First-principles data

| Crystal | Space group | Case | Theory | Remark | Result |
|---|---|---|---|---|---|
| SrMg2FeH8 | P-3m1 | holes | r²SCAN with spin–orbit coupling | The holes are so heavy that they may hop rather than move in bands, which the calculation assumes | S (900 K, doping 1e+18 cm⁻³) 903 uV/K; S (900 K, doping 1e+19 cm⁻³) 705 uV/K; S (900 K, doping 1e+20 cm⁻³) 507 uV/K; S (900 K, doping 1e+21 cm⁻³) 309 uV/K |
| Ag2 F7 In1 Mg1 | Imma, no. 74 | electron carriers | HSE06 with spin–orbit coupling | - | S (900 K, doping 1e+18 cm⁻³) -554 uV/K; S (900 K, doping 1e+19 cm⁻³) -358 uV/K; S (900 K, doping 1e+20 cm⁻³) -172 uV/K |
| Ni4 Sb4 Ti1 Zr2 | I-42m, no. 121 | electron carriers | r²SCAN with spin–orbit coupling | The undoped crystal's own electrons and holes change the coefficient by 10 μV/K or more up to 10¹⁸ per cm³ at 600 K and up to 10¹⁹ at 900 K, and the second set's often at heavier doping and lower temperature too. Those values hang on the gap, and on giving electrons and holes the same relaxation time. HSE06 gives these bands a gap of 0.69 eV | S (900 K, doping 1e+18 cm⁻³) -95 uV/K; S (900 K, doping 1e+19 cm⁻³) -309 uV/K; S (900 K, doping 1e+20 cm⁻³) -341 uV/K; S (900 K, doping 1e+21 cm⁻³) -165 uV/K |
| Ca3 Hf1 N6 Zr2 | C2/m, no. 12 | electron carriers | HSE06 with spin–orbit coupling | - | S (900 K, doping 1e+18 cm⁻³) -616 uV/K; S (900 K, doping 1e+19 cm⁻³) -419 uV/K; S (900 K, doping 1e+20 cm⁻³) -227 uV/K; S (900 K, doping 1e+21 cm⁻³) -76 uV/K |
| Ba1 K1 O4 P1 | Pnma, no. 62 | electron carriers | r²SCAN with spin–orbit coupling | - | S (900 K, doping 1e+18 cm⁻³) -546 uV/K; S (900 K, doping 1e+19 cm⁻³) -349 uV/K; S (900 K, doping 1e+20 cm⁻³) -166 uV/K |
| Ga5 O14 Ti1 Y3 | P321, no. 150 | hole-type charge carriers | r²SCAN with spin–orbit coupling | - | S (900 K, doping 1e+18 cm⁻³) 804 uV/K; S (900 K, doping 1e+19 cm⁻³) 606 uV/K; S (900 K, doping 1e+20 cm⁻³) 408 uV/K; S (900 K, doping 1e+21 cm⁻³) 215 uV/K |
| Ba4 Nb2 O9 | P6_3/m, no. 176 | hole-type charge carriers | HSE06 with spin–orbit coupling | The holes are so heavy that they may hop rather than move in bands, which the calculation assumes | S (900 K, doping 1e+18 cm⁻³) 830 uV/K; S (900 K, doping 1e+19 cm⁻³) 632 uV/K; S (900 K, doping 1e+20 cm⁻³) 434 uV/K; S (900 K, doping 1e+21 cm⁻³) 235 uV/K |
| B4 O12 Sc3 Y1 | P-1, no. 2 | hole-type charge carriers | HSE06 with spin–orbit coupling | - | S (900 K, doping 1e+18 cm⁻³) 857 uV/K; S (900 K, doping 1e+19 cm⁻³) 659 uV/K; S (900 K, doping 1e+20 cm⁻³) 461 uV/K; S (900 K, doping 1e+21 cm⁻³) 264 uV/K |
| Ge1 Li1 O4 Sc1 | Pnma, no. 62 | electron carriers | r²SCAN with spin–orbit coupling | - | S (900 K, doping 1e+18 cm⁻³) -600 uV/K; S (900 K, doping 1e+19 cm⁻³) -403 uV/K; S (900 K, doping 1e+20 cm⁻³) -218 uV/K; S (900 K, doping 1e+21 cm⁻³) -98 uV/K |
| kesterite Cu2ZnGeSe4 | - | electron carriers | r²SCAN with spin–orbit coupling | The undoped crystal's own electrons and holes change the coefficient by 10 μV/K or more up to 10¹⁸ per cm³ at 600 K and up to 10¹⁹ at 900 K, and the second set's often at heavier doping and lower temperature too. Those values hang on the gap, and on giving electrons and holes the same relaxation time. r2SCAN usually makes a gap too narrow. HSE06 gives these bands a gap of 0.99 eV | S (900 K, doping 1e+18 cm⁻³) -143 uV/K; S (900 K, doping 1e+19 cm⁻³) -216 uV/K; S (900 K, doping 1e+20 cm⁻³) -169 uV/K |
| Ge1 Hf3 O8 | I-42m, no. 121 | electron carriers | HSE06 with spin–orbit coupling | - | S (900 K, doping 1e+18 cm⁻³) -818 uV/K; S (900 K, doping 1e+19 cm⁻³) -620 uV/K; S (900 K, doping 1e+20 cm⁻³) -422 uV/K; S (900 K, doping 1e+21 cm⁻³) -227 uV/K |
| hexagonal BaBr2 | - | hole-type charge carriers | r²SCAN with spin–orbit coupling | - | S (900 K, doping 1e+18 cm⁻³) 768 uV/K; S (900 K, doping 1e+19 cm⁻³) 569 uV/K; S (900 K, doping 1e+20 cm⁻³) 371 uV/K; S (900 K, doping 1e+21 cm⁻³) 176 uV/K |